Q: What does r²SCAN+rVV10 give for orthorhombic C5H5NO4S (P212121, #19)?
A: The distance to the next valence band is 0.00 eV.

Task: estimate the r²SCAN+rVV10 result for monoclinic Cs2H2Te (C2/c, #15).
Answer: distance to the next valence band 0.00 eV

Q: What does DFT-r2SCAN give for triclinic MgAl2Si6O16 (P1, #1)?
A: The distance to the next valence band is 0.07 eV.